DFT results

Calculations on N2 O3 Zr3 [Cm] with r²SCAN (remark: signs depend on the cell's orientation) yield an electro-optic coefficient r23 of -2.30 pm/V, an electro-optic coefficient r53 of 2.15 pm/V, an electro-optic coefficient r31 of 1.51 pm/V, an electro-optic coefficient r62 of -1.45 pm/V, an electro-optic coefficient r11 of -1.34 pm/V and an electro-optic coefficient r42 of -1.33 pm/V.